At the r2SCAN meta-GGA level, Cu11Sb3 with 2/22 of the Cu sublattice occupied by Pt (remark: it fails the test of stability) shows a relative formation volume of -11.21 %, an enthalpy of formation of 0.0252 eV/atom and a reaction energy for formation from competing phases of 0.1389 eV/atom.
According to r2SCAN meta-GGA, Ni3Sn4 with Bi on 6 of 12 Sn sites (remark: it fails the test of stability) has a relative formation volume of -15.54 %, an enthalpy of formation of -0.0623 eV/atom and a reaction energy for formation from competing phases of 0.1276 eV/atom.
At the r2SCAN meta-GGA level, the compound Au5Zn8 shows a relative formation volume of -0.95 %, an enthalpy of formation of -230.6 kJ/mol, a reaction energy for formation from competing phases of 22.4 kJ/mol, a Young's modulus E of 144.600 GPa, a bulk modulus of 126.7 GPa and a polycrystalline shear modulus of 55.2 GPa.
According to r2SCAN meta-GGA, Ni2In3 with 6/12 of the In sublattice occupied by Bi (remark: it fails the test of stability) has a relative formation volume of -12.3 %, an enthalpy of formation of 0.00539 eV/atom and a reaction energy for formation from competing phases of 0.13 eV/atom.
According to r2SCAN meta-GGA, AuAl with Pd on 5 of 12 Au sites has a relative formation volume of 1.26 %, an enthalpy of formation of -0.584 eV/atom and a reaction energy for formation from competing phases of 0.041 eV/atom.
At the r2SCAN meta-GGA level, PdSn3 with 4/8 of the Pd sublattice occupied by Fe shows a relative formation volume of -7.10 %, an enthalpy of formation of -0.1111 eV/atom and a reaction energy for formation from competing phases of 0.0461 eV/atom.
According to r2SCAN meta-GGA, doubly substituted Ni2Al3 (Ni → Ag at 1 of 8 Ni sites, Al → In at 5 of 12 Al sites) (remark: it fails the test of stability) has a relative formation volume of -6.23 %, an enthalpy of formation of -0.3801 eV/atom and a reaction energy for formation from competing phases of 0.1000 eV/atom.
At the r2SCAN meta-GGA level, doubly substituted AuAl2 (Au → Zn at 1 of 7 Au sites, Al → In at 3 of 14 Al sites) shows a relative formation volume of 7.18 %, an enthalpy of formation of -0.352 eV/atom and a reaction energy for formation from competing phases of 0.050 eV/atom.
At the r2SCAN meta-GGA level, Au10In3 with 2/20 of the Au sublattice occupied by Ni shows a relative formation volume of -6.72 %, an enthalpy of formation of -0.111 eV/atom and a reaction energy for formation from competing phases of 0.021 eV/atom.
At the r2SCAN meta-GGA level, NiBi2 with Cu on 3 of 8 Ni sites and Pb on 6 of 16 Bi sites shows a relative formation volume of -8.69 %, an enthalpy of formation of 0.0472 eV/atom and a reaction energy for formation from competing phases of 0.0472 eV/atom.
At the r2SCAN meta-GGA level, AgAl with Au on 2 of 10 Ag sites and Ga on 2 of 10 Al sites (remark: it fails the test of stability) shows a relative formation volume of -1.92 %, an enthalpy of formation of -0.0569 eV/atom and a reaction energy for formation from competing phases of 0.101 eV/atom.
At the r2SCAN meta-GGA level, PdIn with 3/10 of the Pd sublattice occupied by Pt shows a relative formation volume of -15.0 %, an enthalpy of formation of -0.553 eV/atom and a reaction energy for formation from competing phases of 0.042 eV/atom.